DFT results

With r2SCAN+rVV10, we obtain for a ScAl₃C₃(0001) [P6₃/mmc]/GaN(0001)A [P6₃mc] junction, coincidence cell 2 an ideal work of separation (W_sep) of 3.57 J m-2, a shortest interatomic distance across the interface of 2.01 Å and a dipole potential step across the interface of -0.664 eV.